C2/m Ga2O3(100) on top of Pnma NdBO3(011)
functional: r2SCAN+rVV10 with HSE06 band edges
remark: 4f levels left out
valence band lineup (film measured from the substrate): -0.94 eV
conduction band lineup (film measured from the substrate): -3.20 eV

Sr3Pd2O6 (C2/c, no. 15)
functional: DFT (r2SCAN)
electron effective mass for density of states calculations: 13 m0
effective density of states in the conduction band at room temperature: 1.2e+21 cm^-3
gap to the next-higher conduction band: 0.00 eV
hole eff. mass: 7.6 m0
hole DOS effective mass: 7.4 m0
Nv at room temperature: 5e+20 cm^-3